{"formula": "InP (110) on top of BeTe (110)", "xc": "r²SCAN+rVV10 with HSE06 band edges", "remark": "this method missed its lab check", "CBO (film − the substrate) [eV]": -1.12}